Mn2Fe5In in I4/mmm, in the unit cell of Mn2Fe5Al by PBEsol => C33 321.5 GPa, C44 187.4 GPa, largest single-site spin moment (m_max) 2.489 Bohr magnetons, Poisson's ratio νH in the Hill approximation 0.378, longitudinal wave speed cL in a polycrystal 6.317 km/s, shear sound speed (polycrystalline) 2.801 km/s